Q: What does r2SCAN+U give for CoGe2F6 (C2/c)?
A: The Co 3d orbital occupancy per atom is 7.1, the occupied Co 3d band centre relative to the VBM is -2.22 eV, the Ge 4s orbital occupancy per atom is 1.7, the occupied Ge 4s band centre relative to the VBM is -3.83 eV, the Ge 4p orbital occupancy per atom is 0.9 and the occupied Ge 4p band centre relative to the VBM is -3.56 eV.

Task: estimate the r²SCAN result for the La-Ir-In compound La2IrIn8 (P4/mmm).
Answer: In 5s orbital occupancy per atom 1.1, occupied In 5s band center relative to the Fermi level -5.43 eV, In 5p orbital occupancy per atom 1.8 and occupied In 5p band center relative to the Fermi level -2.87 eV

Q: What does r²SCAN give for the Co-Ir-Ga-Al compound CoIrGaAl (F-43m)?
A: The Co 3d orbital occupancy per atom is 8.0, the occupied Co 3d band center relative to the Fermi level is -1.85 eV, the Ir 5d orbital occupancy per atom is 8.2, the occupied Ir 5d band center relative to the Fermi level is -3.44 eV, the Ga 4s orbital occupancy per atom is 1.0 and the occupied Ga 4s band center relative to the Fermi level is -8.29 eV.

Task: estimate the r²SCAN result for the Ti-Fe-Rh compound TiFe4Rh (F-43m).
Answer: Ti 3d orbital occupancy per atom 2.8, occupied Ti 3d band center relative to the Fermi level -2.06 eV, Fe 3d orbital occupancy per atom 6.7, occupied Fe 3d band center relative to the Fermi level -2.69 eV, Rh 4d orbital occupancy per atom 8.3 and occupied Rh 4d band center relative to the Fermi level -2.80 eV

Q: What does r²SCAN give for NbV5Sb2 (P-4m2)?
A: The Sb 5p orbital occupancy per atom is 3.6 and the occupied Sb 5p band center relative to the Fermi level is -4.42 eV.

Task: estimate the r²SCAN result for CaLaIrGe2 (C2/m).
Answer: La 5d orbital occupancy per atom 2.2, occupied La 5d band center relative to the Fermi level -2.36 eV, La 4f orbital occupancy per atom 0.2, occupied La 4f band center relative to the Fermi level -1.72 eV, Ir 5d orbital occupancy per atom 8.1 and occupied Ir 5d band center relative to the Fermi level -2.76 eV

Q: What does r²SCAN give for the Ba-Pd-In-Sn compound Ba2Pd6InSn (C2/m)?
A: The In 5p orbital occupancy per atom is 2.2, the occupied In 5p band center relative to the Fermi level is -2.49 eV, the Sn 5s orbital occupancy per atom is 1.4, the occupied Sn 5s band center relative to the Fermi level is -8.00 eV, the Sn 5p orbital occupancy per atom is 2.9 and the occupied Sn 5p band center relative to the Fermi level is -2.95 eV.

Q: What does r²SCAN give for LiYbW2O8 (P2/c)?
A: The O 2p orbital occupancy per atom is 4.8 and the occupied O 2p band centre relative to the VBM is -2.43 eV.

Task: estimate the r2SCAN+rVV10 result for rubidium lanthanum copper sulfide (RbLa2CuS4) (Cmcm).
Answer: Rb 4p orbital occupancy per atom 6.0, occupied Rb 4p band centre relative to the VBM -10.50 eV, La 5d orbital occupancy per atom 1.8, La 4f orbital occupancy per atom 0.2, occupied La 4f band centre relative to the VBM -1.67 eV and Cu 3d orbital occupancy per atom 9.7

Q: What does r2SCAN+rVV10 give for thallium calcium thorium selenide (Tl2CaThSe4) (P2/m)?
A: The Se 4p orbital occupancy per atom is 4.7 and the occupied Se 4p band centre relative to the VBM is -2.25 eV.

Q: What does r²SCAN give for the Pd-Au-Ga compound PdAuGa2 (C2/m)?
A: The Ga 4p orbital occupancy per atom is 2.0 and the occupied Ga 4p band center relative to the Fermi level is -3.74 eV.

Q: What does r2SCAN+rVV10 give for C3H16N2O8P2 (C2/c)?
A: The O 2p orbital occupancy per atom is 5.0, the occupied O 2p band centre relative to the VBM is -2.60 eV, the N 2p orbital occupancy per atom is 4.0 and the occupied N 2p band centre relative to the VBM is -6.34 eV.

Q: What does r2SCAN+rVV10 give for C13H9Cl2NO3S (P-1)?
A: The N 2p orbital occupancy per atom is 3.7, the occupied N 2p band centre relative to the VBM is -5.25 eV, the S 3p orbital occupancy per atom is 1.5, the occupied S 3p band centre relative to the VBM is -7.34 eV, the Cl 3p orbital occupancy per atom is 5.0 and the occupied Cl 3p band centre relative to the VBM is -2.76 eV.

Task: estimate the r²SCAN result for Pb2UO2(TeO3)3 (P21/c).
Answer: O 2p orbital occupancy per atom 4.8 and occupied O 2p band centre relative to the VBM -2.50 eV

Task: estimate the r²SCAN result for Fe6AlGe (P4/mmm).
Answer: Ge 4p orbital occupancy per atom 3.4 and occupied Ge 4p band center relative to the Fermi level -4.60 eV

Q: What does r²SCAN give for potassium lanthanum praseodymium oxide (K3La2PrO6) (C2/m)?
A: The K 3p orbital occupancy per atom is 6.0, the occupied K 3p band centre relative to the VBM is -12.29 eV, the La 5d orbital occupancy per atom is 1.2, the occupied La 5d band centre relative to the VBM is -1.34 eV, the La 4f orbital occupancy per atom is 0.2 and the occupied La 4f band centre relative to the VBM is -0.49 eV.

Task: estimate the r2SCAN+rVV10 result for C14H12Ag2N8S2 (Aea2).
Answer: H 1s orbital occupancy per atom 0.6, occupied H 1s band centre relative to the VBM -5.92 eV, S 3p orbital occupancy per atom 4.3 and occupied S 3p band centre relative to the VBM -3.12 eV

Q: What does r²SCAN give for TiIrCuSn (F-43m)?
A: The Ti 3d orbital occupancy per atom is 2.9, the occupied Ti 3d band centre relative to the VBM is -2.18 eV, the Ir 5d orbital occupancy per atom is 8.2, the occupied Ir 5d band centre relative to the VBM is -3.19 eV, the Cu 3d orbital occupancy per atom is 9.8 and the occupied Cu 3d band centre relative to the VBM is -3.30 eV.

Task: estimate the r2SCAN+U+rVV10 result for indium titanium fluoride (In2TiF8) (C2/m).
Answer: F 2p orbital occupancy per atom 5.5 and occupied F 2p band centre relative to the VBM -4.05 eV

Q: What does r²SCAN give for Nb4C2SbAs (P-6m2)?
A: The Sb 5p orbital occupancy per atom is 3.4, the occupied Sb 5p band center relative to the Fermi level is -3.95 eV, the As 4s orbital occupancy per atom is 1.5, the occupied As 4s band center relative to the Fermi level is -11.95 eV, the As 4p orbital occupancy per atom is 3.6 and the occupied As 4p band center relative to the Fermi level is -4.02 eV.

Q: What does r²SCAN give for MgGeIrO6 (P-31c)?
A: The Ge 4s orbital occupancy per atom is 0.6, the occupied Ge 4s band centre relative to the VBM is -7.73 eV, the Ge 4p orbital occupancy per atom is 0.9, the occupied Ge 4p band centre relative to the VBM is -5.30 eV, the Ir 5d orbital occupancy per atom is 6.1 and the occupied Ir 5d band centre relative to the VBM is -4.77 eV.

Q: What does r2SCAN+U give for Na2TlCrF8 (Cmmm)?
A: The Tl 6s orbital occupancy per atom is 0.7, the occupied Tl 6s band centre relative to the VBM is -6.68 eV, the Tl 6p orbital occupancy per atom is 0.5, the occupied Tl 6p band centre relative to the VBM is -4.64 eV, the Cr 3d orbital occupancy per atom is 3.8 and the occupied Cr 3d band centre relative to the VBM is -2.12 eV.

Q: What does r²SCAN give for manganese iron silicide (MnFeSi2) (P4/mmm)?
A: The Mn 3d orbital occupancy per atom is 6.3, the occupied Mn 3d band center relative to the Fermi level is -1.99 eV, the Fe 3d orbital occupancy per atom is 7.2, the occupied Fe 3d band center relative to the Fermi level is -2.09 eV, the Si 3p orbital occupancy per atom is 2.8 and the occupied Si 3p band center relative to the Fermi level is -5.46 eV.

Task: estimate the r²SCAN result for the Hf-Ni-Au-Al compound HfNiAuAl (P-3m1).
Answer: Al 3p orbital occupancy per atom 2.6 and occupied Al 3p band center relative to the Fermi level -3.54 eV

Task: estimate the r2SCAN+rVV10 result for the Ba-Mg-Pt compound Ba2MgPt (P3m1).
Answer: Ba 5p orbital occupancy per atom 6.0, occupied Ba 5p band center relative to the Fermi level -14.30 eV, Pt 5d orbital occupancy per atom 9.5 and occupied Pt 5d band center relative to the Fermi level -3.02 eV

Task: estimate the r2SCAN+rVV10 result for KMnTe2 (I-4m2).
Answer: K 3p orbital occupancy per atom 6.0, occupied K 3p band center relative to the Fermi level -14.04 eV, Mn 3d orbital occupancy per atom 5.4, occupied Mn 3d band center relative to the Fermi level -3.19 eV, Te 5s orbital occupancy per atom 1.8 and occupied Te 5s band center relative to the Fermi level -10.54 eV

Task: estimate the r²SCAN result for NaGaOSe (Pmc21).
Answer: Ga 4s orbital occupancy per atom 0.7, occupied Ga 4s band centre relative to the VBM -5.95 eV, Ga 4p orbital occupancy per atom 1.2, occupied Ga 4p band centre relative to the VBM -4.09 eV, O 2p orbital occupancy per atom 5.0 and occupied O 2p band centre relative to the VBM -2.60 eV

Task: estimate the r²SCAN result for Li3Zn2SbO6 (C2/m).
Answer: Zn 3d orbital occupancy per atom 9.9, occupied Zn 3d band centre relative to the VBM -4.33 eV, Sb 5s orbital occupancy per atom 0.7, occupied Sb 5s band centre relative to the VBM -7.87 eV, Sb 5p orbital occupancy per atom 1.1 and occupied Sb 5p band centre relative to the VBM -4.72 eV

Task: estimate the r²SCAN result for Ba7Ru4O15Cl2 (R-3m).
Answer: Cl 3p orbital occupancy per atom 5.8 and occupied Cl 3p band center relative to the Fermi level -4.28 eV

Task: estimate the r²SCAN result for the Ba-Au-Ga compound BaAuGa2 (R-3m).
Answer: Ga 4p orbital occupancy per atom 2.5 and occupied Ga 4p band center relative to the Fermi level -2.61 eV

Q: What does r²SCAN give for barium palladium gold antimonide (Ba2Pd4AuSb3) (P-4m2)?
A: The Ba 5p orbital occupancy per atom is 6.0, the occupied Ba 5p band center relative to the Fermi level is -13.38 eV, the Pd 4d orbital occupancy per atom is 9.4, the occupied Pd 4d band center relative to the Fermi level is -2.96 eV, the Au 5d orbital occupancy per atom is 9.8 and the occupied Au 5d band center relative to the Fermi level is -4.08 eV.

Task: estimate the r²SCAN result for SrSn4(PO4)6 (R-3).
Answer: Sn 5s orbital occupancy per atom 0.6, occupied Sn 5s band centre relative to the VBM -8.11 eV, Sn 5p orbital occupancy per atom 0.9, occupied Sn 5p band centre relative to the VBM -5.51 eV, P 3p orbital occupancy per atom 1.0 and occupied P 3p band centre relative to the VBM -4.89 eV